DFT results

Formula & Space group & Theory & Cell length a [Å] & b [Å] & c lattice constant [Å] & D$_{calc}$ [g/cm³] & Average nearest-neighbor distance [Å] \\
\hline
VGa$_2$O$_4$ & Imma, orthorhombic & r2SCAN & 5.862 & 6.001 & 8.441 & 5.691 & 1.939 \\